{"formula": "lithium platinum scandium oxide (Li₃PtSc₃O₈)", "sg": "R-3m", "xc": "r²SCAN + spin-orbit coupling", "hole-band spin splitting [meV]": 0.00, "k-linear spin-splitting coefficient of the valence band [eV Å]": 0.00, "conduction-electron spin splitting [meV]": 0.00, "coefficient α of the linear-in-k spin splitting in the conduction band [eV Å]": 0.00}
{"formula": "monoclinic Ga₂O₃(100) covered by AlInP₂(100) [zincblende (110)]", "xc": "r²SCAN+rVV10 with HSE06 band edges", "ΔEv (film relative to the substrate) [eV]": 2.75, "ΔEc (film relative to the substrate) [eV]": 0.768}
{"formula": "Mg2AgAl", "sg": "Pmmm", "xc": "r²SCAN", "volume-normalized absorption cross section of a small nanosphere in water (400–700 nm) [μm²/μm³]": 7.3, "volume-normalized absorption cross section of a small nanosphere in water (700–1350 nm) [μm²/μm³]": 2.0}
{"formula": "lanthanum heptatantalate (LaTa₇O₁₉)", "sg": "P-6c2", "case": "non-spin-polarized", "xc": "r²SCAN", "heat of formation [eV atom⁻¹]": -3.21}
{"formula": "orthorhombic calcium bismuth tantalate", "xc": "r²SCAN", "density ρ [g/cm^3]": 8.55, "decomposition energy ΔEd (compound minus competing phases) [meV/atom]": -25, "energy of cohesion [eV atom⁻¹]": 6.04}
{"formula": "CuAu-ordered InGaSb2", "sg": "P-4m2", "case": "1 + 1 superlattice", "xc": "PBEsol", "average κL at 300 K [W/(m K)]": 12.50, "κL (⊥ c, 300 K) [W/(m K)]": 12.81, "lattice thermal conductivity parallel to c (300 K) [W/(m K)]": 11.87, "Tr(κL)/3 at 300 K with zero isotopic mass variance [W/(m K)]": 12.61, "experiment": "Ga0.5In0.5Sb (alloy, F-43m): thermal conductivity = 0.053 W/(cm K) (polycrystal, 300 K)"}
{"formula": "calcium gold germanide (CaAu₂Ge₂)", "sg": "I4/mmm", "xc": "r²SCAN", "total DOS at the Fermi energy calculated with SOC [per eV per atom]": 0.28}
{"formula": "RbSbH₂Br₈", "sg": "P-1", "xc": "r²SCAN+rVV10", "mean atomic volume [A^3/atom]": 31.6}
{"formula": "MoC(10−11) (tungsten carbide structure) covered by V(110)", "xc": "r²SCAN+rVV10", "remark": "this method failed its lab check", "work of separation W_sep [J/m^2]": 5.03, "W_adh (upper limit 2 × metal surface energy) [J/m^2]": 5.03, "contact angle [deg]": 44}
{"formula": "Th(NO3)2(OH)2·2H2O", "sg": "C2/c", "xc": "r²SCAN+rVV10", "elastic tensor component C44 [GPa]": 17.5, "elastic tensor component C55 [GPa]": 16.2, "elastic tensor component C66 [GPa]": 21.8, "elastic tensor component C15 [GPa]": -0.6, "elastic tensor component C25 [GPa]": -1.0, "elastic tensor component C35 [GPa]": -4.6}
{"formula": "HgInAsSe", "sg": "R3m", "case": "at 300 kelvin", "xc": "r²SCAN+rVV10", "κL [W/(m K)]": 1.5, "isotopically pure κph [W/(m K)]": 1.5, "phonon thermal conductivity for a grain size of 100 nm [W/(m K)]": 1.2, "lattice heat diffusivity [mm²/s]": 1.1, "constant-volume heat capacity [MJ/(m³ K)]": 1.40, "anharmonic linewidth/frequency (heat-capacity-weighted, %)": 4.3}
{"formula": "aragonite (calcium carbonate)", "xc": "r²SCAN", "hole effective mass along b [m_0]": 1.1, "hole effective mass along the c axis [m_0]": 1.3, "hole effective mass along [100] [m_0]": 25}